Calculated properties

PBEsol+DMFT gives bismuth nickel oxide (BiNiO3) (space group R3c, no. 161) (+1% [0001] uniaxial strain) an electronic heat capacity coefficient γ of 11.360 mJ/(mol K²).

DFT (r2SCAN) gives Co2RhSe6 (space group C2/m, no. 12) an energy above hull of 16 meV/atom, a cohesive energy of 3.72 eV/atom, a states at Fermi level of 0.22 per eV per atom, an unenhanced Sommerfeld coefficient of 4.68 mJ/(mol K²) and a density of 7.13 g/cm³.

r2SCAN+rVV10 predicts that Y3SiTe2 (space group Immm) has an energy above hull of 20 meV/atom, a cohesive energy of 5.25 eV/atom, a states at Fermi level of 0.33 per eV per atom, an unenhanced Sommerfeld coefficient of 4.68 mJ/(mol K²), a density of 5.48 g/cm³ and a formation energy with spin-orbit coupling of -1.434 eV/atom.

DFT (r2SCAN) gives Rh2VSn (space group I4/mmm, no. 139) a vibrational entropy (50 K) of 11.6 J/(mol K), a vibrational entropy (100 K) of 43.6 J/(mol K), a vibrational entropy (200 K) of 98.0 J/(mol K), a vibrational entropy (298 K) of 134.4 J/(mol K), a vibrational entropy (600 K) of 202.4 J/(mol K) and a vibrational entropy (1000 K) of 252.8 J/(mol K).

DFT (r2SCAN) gives InSn3 (space group P-6m2) an energy above hull of 186 meV/atom, a cohesive energy of 2.86 eV/atom, a states at Fermi level of 0.54 per eV per atom, an unenhanced Sommerfeld coefficient of 5.08 mJ/(mol K²), a density of 7.29 g/cm³ and a formation energy with spin-orbit coupling of 0.190 eV/atom.

DFT (r2SCAN) predicts that Ca2CuAu (space group Amm2) has an energy above hull of 20 meV/atom, a cohesive energy of 3.36 eV/atom, a states at Fermi level of 0.55 per eV per atom, an unenhanced Sommerfeld coefficient of 5.16 mJ/(mol K²), a density of 5.78 g/cm³ and a formation energy with spin-orbit coupling of -0.502 eV/atom.

DFT (r2SCAN) gives BaCu4SnP2 (space group P4/mmm, no. 123) an energy above hull of 48 meV/atom, a cohesive energy of 3.84 eV/atom, a states at Fermi level of 0.36 per eV per atom, an unenhanced Sommerfeld coefficient of 6.72 mJ/(mol K²), a density of 6.26 g/cm³ and a formation energy with spin-orbit coupling of -0.381 eV/atom.

DFT (r2SCAN) gives RhPt5Cu2 (space group Pbam) an energy above hull of 17 meV/atom, a cohesive energy of 5.32 eV/atom, a states at Fermi level of 0.69 per eV per atom, an unenhanced Sommerfeld coefficient of 13.12 mJ/(mol K²), a density of 17.58 g/cm³ and a formation energy with spin-orbit coupling of -0.102 eV/atom.